First-principles data

At the r2SCAN with HSE06 band edges level, molybdenum/AlGaAs2(110) (remark: this method failed a lab check: a barrier's change between two contacts on one III–V crystal; this method failed a lab check: a barrier's change between two nitrides or other such compounds on Si or Ge) shows an n-type SBH of 0.740 eV and a p-type SBH of 0.999 eV. At the r2SCAN+rVV10 with HSE06 band edges level, monolayer zirconium trisulfide supported on copper(100) (remark: the sheet didn't stay whole; this method failed a lab check: a barrier's change between two contacts, against spectra) shows an n-type SBH of 0.333 eV and a p-type SBH of 1.69 eV.